DFT results

| crystal | space group | functional | result |
|---|---|---|---|
| indium zirconium fluoride (InZrF₅) | C2/c, monoclinic | r²SCAN | field gradient Vzz (In) -4.91 ×10²¹ V/m²; field gradient's asymmetry (In) 0.73; quadrupole coupling size (In) 91.6 MHz; highest NQR line (In) 14.6 MHz; field gradient Vzz (Zr) 14.7 ×10²¹ V/m²; field gradient's asymmetry (Zr) 0.29 |
| Ag₅Al₂ intermetallic | C2/c, monoclinic | r²SCAN | field gradient Vzz (Al) -0.36 ×10²¹ V/m²; field gradient's asymmetry (Al) 0.37; quadrupole coupling size (Al) 1.29 MHz; highest NQR line (Al) 0.378 MHz |